DFT results

Compound  Space group  System  Method  Remark  Result
Y4Sn3  I-43d  -  DFT-r2SCAN  -  ε′(633 nm) 3.0; imaginary part of the dielectric constant at a wavelength of 633 nm 17
CdPu4O12  C2/m  -  DFT-r2SCAN  -  shortest Pu–O bond length 1.84 Å; shortest Cd–O bond length 2.21 Å
Ca2Al3Ge  Pmm2  -  DFT-r2SCAN  -  mean imaginary part of the interband dielectric function from 800 to 2500 nm 9.1
CN6O  Pnma  -  r2SCAN+D3(BJ)  -  lowest zone-center optical phonon frequency (negative if imaginary) 25.50 cm-1
Cu<sub>3</sub>Sn  P6<sub>3</sub>/mmc  -  r2SCAN, from the Fermi surface  -  average Drude plasma frequency 7.10 eV
BaSbSe<sub>2</sub>F  P-1  -  r2SCAN+rVV10  -  C<sub>45</sub> -1.2 GPa; C<sub>46</sub> 1.2 GPa; C<sub>56</sub> -0.1 GPa
Zn<sub>8</sub>Ga  I4/mmm  -  DFT-r2SCAN  -  energy width ΔE of the hyperbolic window 0.00 eV; mean imaginary part of the interband dielectric function from 800 to 2500 nm 34
Dy<sub>2</sub>Co<sub>3</sub>Si<sub>5</sub>  C2/c  -  DFT-r2SCAN  -  shear modulus 95.8 GPa; Young's modulus 237 GPa; Poisson's ratio ν 0.24; theoretical density 7.33 g/cc; B 150 GPa; elastic anisotropy (universal index) 0.13
C<sub>17</sub>H<sub>12</sub>O<sub>4</sub>  P-1  -  r2SCAN+rVV10  -  per-atom electron population of the occupied C(2p) states 2.7; DOS-weighted average of E − E<sub>VBM</sub> over occupied C 2p states -4.77 eV; per-atom electron population of the occupied H(1s) states 0.7; DOS-weighted average of E − E<sub>VBM</sub> over occupied H 1s states -5.46 eV; per-atom electron population of the occupied O(2p) states 4.5; DOS-weighted average of E − E<sub>VBM</sub> over occupied O 2p states -3.90 eV
Ca<sub>2</sub>MgPd<sub>3</sub>Ge<sub>4</sub>  P-4m2  -  DFT-r2SCAN  -  ε′(633 nm) -11; imaginary part of the dielectric constant at a wavelength of 633 nm 8.7
SnCu2SeS2  C2/m  -  PET-OMat-S (machine-learned potential)  doubtful: it relaxed to a cell whose proportions differ from the given one's by over 8%  formation energy per atom -0.15 eV per atom
rhombohedral Al4C3  R-3m  holes  HSE06 + spin-orbit coupling  -  maximum power factor divided by relaxation time at 300 K 16 ×10¹⁰ W/(m K² s); maximum power factor divided by relaxation time at 600 K 33 ×10¹⁰ W/(m K² s); maximum power factor divided by relaxation time at 900 K 51 ×10¹⁰ W/(m K² s)
CuInSn2Se5  Cmc21  -  r2SCAN+rVV10  -  bulk resistivity times mean free path along the axis where the product is largest 444 ×10⁻¹⁶ Ω m²
Pr<sub>5</sub>Ga<sub>3</sub>  P4/ncc  -  DFT-r2SCAN  -  theoretical density 6.54 g/cc
Ta2Se9  P-1  -  r2SCAN+rVV10  -  B/G 1.79; longitudinal speed of sound 2.48 km/s; transverse speed of sound 1.40 km/s; average speed of sound 1.56 km/s; Debye temp. 157 K; minimum lattice contribution to the thermal conductivity 0.34 W/m·K
Rb<sub>2</sub>Hg<sub>2</sub>SnTe<sub>4</sub>  C2/m  substitutional F impurity at the Te site (F<sub>Te</sub>), crystallographic site 4i, (x, y, z) = (0.49, 0, 0.25)  r2SCAN+rVV10 with HSE06 band edges  -  (+/−) charge transition level above the VBM 0.13 eV; (+/−) charge transition level below the CBM 0.61 eV
film of orthorhombic SrV<sub>2</sub>O<sub>6</sub>(100) on rhombohedral GeSb<sub>2</sub>Te<sub>4</sub>(0001)  -  -  r2SCAN+rVV10 with HSE06 band edges  -  valence band offset ΔE<sub>v</sub> (positive if lower in the substrate) -3.87 eV
V12AuSi3  Pmmm  -  DFT-r2SCAN  -  C<sub>11</sub> 279 GPa; C<sub>12</sub> 125 GPa; C<sub>13</sub> 114 GPa; C<sub>22</sub> 325 GPa; C<sub>23</sub> 118 GPa; C<sub>33</sub> 292 GPa
C<sub>14</sub>H<sub>28</sub>N<sub>2</sub>O<sub>6</sub>  P-1  -  r2SCAN+rVV10  -  per-atom electron population of the occupied C(2p) states 2.8; DOS-weighted average of E − E<sub>VBM</sub> over occupied C 2p states -4.95 eV; per-atom electron population of the occupied H(1s) states 0.7; DOS-weighted average of E − E<sub>VBM</sub> over occupied H 1s states -5.21 eV; per-atom electron population of the occupied O(2p) states 4.7; DOS-weighted average of E − E<sub>VBM</sub> over occupied O 2p states -2.82 eV
PdWP2  P63/mmc  As substituting for P, 1 in 16  DFT-PBEsol  -  density of states within about 0.4 eV of the Fermi energy 0.301 states/eV per atom
Al2PSb  Cm  on the lattice of Ga2PSb  DFT-PBEsol  -  lowest zone-center optical phonon frequency (negative if imaginary) 49.40 cm-1
BiAsO<sub>3</sub>  Pna2<sub>1</sub>  -  a fit to the RPA's screening (on r2SCAN's bands)  -  range-separation parameter of the model dielectric function 1.31 Å⁻¹
Y<sub>8</sub>As<sub>3</sub>Te<sub>4</sub>Se  R-3m  -  r2SCAN+rVV10  -  occupied Te 5s band center relative to the Fermi level -12.54 eV; per-atom electron population of the occupied Te(5p) states 4.6; occupied Te 5p band center relative to the Fermi level -4.15 eV; per-atom electron population of the occupied Se(4p) states 4.6; occupied Se 4p band center relative to the Fermi level -5.17 eV
Pb8S5Se3  Cm  Cm order with 42% unlike pairs  PET-OMat-S (machine-learned potential)  -  formation energy per atom -0.55 eV per atom